## LuMoO4 in P-1
r2SCAN with independent particles and HSE06's gap results
polarization-dependent absorption edge shift: 1.34 eV
high-frequency dielectric constant ε∞ in the independent-particle approximation: 5.70
theoretical maximum solar cell efficiency for a film 500 nm thick: 18.2 %
α at λ = 589 nm: 3.31 per μm